{"compound": "Nb5Mo3", "space_group": "P4/mmm", "method": "MACE-MPA-0 (machine-learned potential)", "volume of the conventional unit cell (8 atoms) [Å³]": 137.3, "volume per atom [Å³]": 17.16}
{"compound": "PtCu6Au3", "space_group": "P21/m", "method": "DFT (r2SCAN)", "volume of the conventional unit cell (20 atoms) [Å³]": 275.2}
{"compound": "PbGe4Se2Te3", "space_group": "Cm", "method": "PET-OMAD-S (machine-learned potential)", "volume of the conventional unit cell [Å³]": 515.0, "number of formula units Z": 2, "volume per atom [Å³]": 25.75}
{"compound": "Pt", "space_group": "Fm-3m", "method": "DFT (PBEsol)", "volume of the conventional unit cell [Å³]": 60.08, "number of atoms in the cell": 4}
{"compound": "Ba2SrCa", "space_group": "Imm2", "method": "SOGGA", "volume of the conventional unit cell [Å³]": 411.1, "number of formula units Z": 2, "volume per atom [Å³]": 51.38}
{"compound": "Na2ReBr6", "space_group": "R-3", "method": "r2SCAN+rVV10", "volume of the conventional unit cell (hexagonal axes) [Å³]": 766.0, "number of formula units Z": 3}
{"compound": "Ti2NbO5", "space_group": "P4/mmm", "method": "r2SCAN+U", "volume of the conventional unit cell (8 atoms) [Å³]": 103.8}
{"compound": "LiNbO3", "space_group": "Amm2", "method": "DFT (PBE)", "volume of the conventional unit cell (Z = 2) [Å³]": 127.3, "volume per atom [Å³]": 12.73}
{"compound": "CoRh6Pt", "space_group": "P4/mmm", "method": "DFT (r2SCAN)", "volume of the conventional unit cell (Z = 1) [Å³]": 109.2}
{"compound": "Sc2AsPO8", "space_group": "I-4m2", "method": "DFT (LDA)", "volume of the conventional unit cell (Z = 2) [Å³]": 256.0, "volume per atom [Å³]": 10.67}
{"compound": "WZ AlAs", "method": "DFT (r2SCAN)", "volume of the conventional unit cell [Å³]": 91.54, "number of atoms in the cell": 4}
{"compound": "α-PbO2-type SnO2", "space_group": "Pbcn", "method": "MACE-MPA-0+D3(BJ) (machine-learned potential)", "volume of the conventional unit cell (12 atoms) [Å³]": 145.0}
{"compound": "Hf5Se4", "space_group": "I4/m", "method": "SevenNet-l3i5 (machine-learned potential)", "volume of the conventional unit cell (18 atoms) [Å³]": 393.5}
{"compound": "Ni2Pt", "space_group": "Cmcm", "method": "DFT (r2SCAN)", "volume of the conventional unit cell [Å³]": 148.1, "number of atoms in the cell": 12}
{"compound": "Sr3Sc2O6", "space_group": "I4/mmm", "method": "DFT (PBEsol)", "volume of the conventional unit cell [Å³]": 324.1, "number of formula units Z": 2, "volume per atom [Å³]": 14.73}
{"compound": "SnPbAuI7", "space_group": "P1", "method": "rev-vdW-DF2", "volume of the conventional unit cell (10 atoms) [Å³]": 397.2}